Simulation summary

Calculations on Ni2Pt in Pnma with DFT-r2SCAN yield a mean Bader basin volume (Ni) of 10.2 Å³ and a mean Bader basin volume (Pt) of 16.5 Å³.
Calculations on Cu2MgSnSe4 in Pmn21 with DFT-HSE06 yield a theoretical least direct gap of 1.02 eV, a theoretical band gap with spin-orbit coupling of 0.97 eV and a theoretical least direct gap with spin-orbit coupling of 0.97 eV.
With DFT-r2SCAN, we obtain for C4H10Cl2N6O4Zn in P21/c (P = 2 GPa) (remark: without LO-TO splitting) a highest zone-center phonon of 3558 cm-1.
With DFT-r2SCAN, we obtain for Ti7WN8 in Fm-3m a states at the Fermi level of 0.41 per eV per atom.
Calculations on NbTaCo in Imma (on the lattice of NbTaV) with DFT-r2SCAN yield a lowest optical phonon at the zone centre (negative if imaginary) of 55.62 cm⁻¹.
Calculations on PtS2 (platinum disulfide) in R-3m with r²SCAN+rVV10 and r²SCAN yield a strongest infrared line of 317 cm-1, a strongest infrared line's intensity of 310 km/mol, a total infrared intensity of 310 km/mol and a highest polar longitudinal frequency of 332 cm-1.
With DFT-HSE06, we obtain for Na6Li2Co5MnW6O28 in Cm a volume of 14 Å³/atom.
Calculations on Fr2AgSbBr2Cl4 in I4/mmm with r²SCAN+D4 yield a hole mass (harmonic mean over directions) of 0.347 m_e.
Calculations on substitutional K on the Ba site (KBa) in Ba2CaC6O6N6 in R-3 (μi fixed by the host's decomposition phases) with r²SCAN with HSE06 band edges (remark: further charges may be stable) yield a formation energy with Fermi level in mid gap of 0.84 eV.
With r²SCAN shifted to the HSE06 gap, we obtain for AgSbF6 (silver hexafluoroantimonate) in R-3 a refractive index at long wavelengths of 1.49, an electronic permittivity of 2.22, a refractive index at 589 nm of 1.51, a birefringence at long wavelengths of 0.014, a birefringence at 589 nm of 0.017 and a Abbe number of 43.
With r²SCAN+rVV10 with HSE06 band edges, we obtain for a missing In atom (VIn) in chalcopyrite copper indium telluride (under the most favorable growth conditions for the defect) (remark: further charges may be stable) a formation energy with Fermi level at valence band top (charge -3) of 2.90 eV.
With DFT-r2SCAN, we obtain for Mg2Pt9Ga in P4/mmm an interband ε2 (3 eV) of 14 and an interband ε2 (5 eV) of 6.1.